Simulation summary

Calculations on defect chalcopyrite HgIn2Te4 with rev-vdW-DF2 yield a conventional cell volume of 497.7 Å³ and a number of formula units Z of 2.

Calculations on Cu5NiPt2 (I4/mmm) with r2SCAN+SOC yield a conventional cell volume (16 atoms) of 197.5 Å³ and a volume per atom of 12.34 Å³.

Calculations on Ta4NbW5 (P4/mmm) with WC yield a unit-cell volume of 165.9 Å³ and a number of formula units Z of 1.

Calculations on In3Cu5O4 (Cm) with r2SCAN yield a unit cell volume (Z = 2) of 379.9 Å³ and a volume per atom of 15.83 Å³.

With r2SCAN, we obtain for Co2Si2W (Fmmm) a unit cell volume of 242.3 Å³ and a number of atoms in the cell of 20.

With rev-vdW-DF2, we obtain for MoReS4 (Pm) a unit-cell volume of 105.7 Å³, a number of formula units Z of 1 and a volume per atom of 17.62 Å³.

With r2SCAN, we obtain for NSb3Sc5 (P63/mcm) a cell volume (18 atoms) of 359.5 Å³.

With r2SCAN, we obtain for AlCaNbO5 (Cc) a unit-cell volume (Z = 4) of 402.9 Å³ and a volume per atom of 12.59 Å³.

With PET-OMat-S (machine-learned potential), we obtain for MnSn3Te4 (Pm-3m) a cell volume (Z = 1) of 247.7 Å³.

Calculations on GeMoSiW (Pmm2) with PBEsol yield a volume of the conventional unit cell (4 atoms) of 60.39 Å³ and a volume per atom of 15.10 Å³.

With r2SCAN+rVV10, we obtain for InKSe2 (C2/c) a unit cell volume (64 atoms) of 2000 Å³.

Calculations on Cu3TiNb3O11 (R-3c) with r2SCAN+U yield a cell volume V (hexagonal axes) of 1237 Å³ and a number of atoms in the cell of 108.

Calculations on BiSbSnTe4 (R3m) with rev-vdW-DF2 yield a unit-cell volume (hexagonal axes) of 699.1 Å³ and a number of formula units Z of 3.

Calculations on α-OSn with LDA yield a unit cell volume (4 atoms) of 65.89 Å³.

With PBE, we obtain for Ge5N8Si (I-4) a unit cell volume of 316.4 Å³ and a number of atoms in the cell of 28.

Calculations on B4Cu4SSe6Te (P1) with BEEF-vdW yield a unit cell volume of 284.8 Å³ and a number of formula units Z of 1.

With PET-OMAD-S (machine-learned potential), we obtain for TaW (Pmm2) a unit-cell volume (8 atoms) of 135.1 Å³.

With r2SCAN, we obtain for NiAs-type BiRh a volume of the unit cell (Z = 2) of 84.04 Å³.

Calculations on MgNbPt2 (P4/mmm) with LAK yield a conventional cell volume (Z = 1) of 65.26 Å³ and a volume per atom of 16.32 Å³.

Calculations on GeO6Ti2 (C222) with SevenNet-l3i5 (machine-learned potential) yield a cell volume V of 346.0 Å³ and a number of formula units Z of 2.

Calculations on Sc4AgNi2Li (R-3m) with r2SCAN yield a unit cell volume (hexagonal axes) of 419.4 Å³, a number of formula units Z of 3 and a volume per atom of 17.47 Å³.

With AM05, we obtain for Ge2LaRhZn (I-4m2) a unit cell volume of 184.6 Å³ and a number of atoms in the cell of 10.

Calculations on Cs4SiGeS6 (Cm) with PET-MAD-S 1.6 (machine-learned potential) yield a unit cell volume of 819.8 Å³, a number of formula units Z of 2 and a volume per atom of 34.16 Å³.

With r2SCAN+U, we obtain for Fe2MgO6Sb (P1) a volume of the conventional unit cell of 108.2 Å³, a number of atoms in the cell of 10 and a volume per atom of 10.82 Å³.

Calculations on Ga3InTe4 (P3m1) with PET-OMat-S+D3(BJ) (machine-learned potential) yield a unit cell volume of 248.2 Å³, a number of atoms in the cell of 8 and a volume per atom of 31.02 Å³.

With HSE06, we obtain for SrFe2O6 (P-31m) (remark: not the ground state) a unit cell volume of 111.6 Å³ and a number of formula units Z of 1.

Calculations on OY (R-3m) with SevenNet-0 (machine-learned potential) yield a volume of the conventional unit cell (hexagonal axes, Z = 6) of 221.7 Å³.

With r2SCAN+rVV10, we obtain for Fe3GeTe2 (P63/mmc) a volume of the conventional unit cell (12 atoms) of 233.3 Å³.

Calculations on OSb2SrTi2 (P4/mmm) with r2SCAN yield a unit cell volume (6 atoms) of 133.1 Å³.

With PBEsol, we obtain for Ni2CuAgInSn (Amm2) a unit cell volume of 203.7 Å³ and a number of formula units Z of 2.

Calculations on CaCu2Ga2Sr (P-3m1) with PET-OMAD-S (machine-learned potential) yield a unit cell volume of 128.3 Å³ and a number of formula units Z of 1.

Calculations on N2O3Zr8 (C2/m) with r2SCAN yield a unit cell volume of 386.4 Å³ and a number of atoms in the cell of 26.